Computed values

| Formula | Space group | Theory | Cell volume V (12 atoms) [Å³] | Volume per atom [Å³] |
|---|---|---|---|---|
| CGe<sub>8</sub>Si<sub>3</sub> | P3m1, #156 | DFT (PBEsol) | 240.8 | 20.07 |